r2SCAN meta-GGA gives LiRhTiO4 [#6] a unit cell volume (14 atoms) of 144.2 Å³.